Simulation summary

mercury zinc sulfide Hg3ZnS4 in P-43m | evGW0@r²SCAN | calculated widest gap in the density of states around E_F: 0.573 eV | calculated highest occupied to lowest unoccupied eigenvalue gap: 0.573 eV
La6AgAl intermetallic in I4/mmm | r2SCAN | optical reflectivity R at 450 nm: 67 % | optical reflectivity R at 550 nm: 71 % | optical reflectivity R at 633 nm: 70 % | optical reflectivity R at 650 nm: 70 %
caesium sulfamate in Pnma | HSE06 | calculated minimum direct band gap: 7.07 eV | calculated E_gap with SO coupling: 7.05 eV
Pb2H2Cl4 in P2_1/c | rVV10 | incompressibility: 15 GPa
caesium tetrachlorogallate in Pnma | r²SCAN+rVV10 | 5p orbital population per Cs atom (occupied states): 6.0 | DOS-weighted average of E − E_VBM over occupied Cs 5p states: -5.53 eV | 4s orbital population per Ga atom (occupied states): 0.8 | DOS-weighted average of E − E_VBM over occupied Ga 4s states: -7.35 eV | 4p orbital population per Ga atom (occupied states): 1.5 | 3p orbital population per Cl atom (occupied states): 5.5
calcium chromium niobium oxide Ca2CrNbO6 in I4/m | r²SCAN + spin-orbit coupling | Cr orbital moment for magnetization along the c axis: -0.028 Bohr magnetons | Cr orbital moment for magnetization along the a axis: -0.027 Bohr magnetons
CaYCuTeSe2 in Cmcm, Se-on-Te antisite (Se_Te), defect formation energy minimized over growth conditions | r²SCAN+rVV10 with HSE06 band edges | formation energy with the Fermi level at midgap: 0.12 eV
RhCu9Al8 intermetallic in R-3m, neutral Cu-site vacancy (V_Cu) | r2SCAN | vacancy-induced change in total magnetic moment: 0.00 Bohr magnetons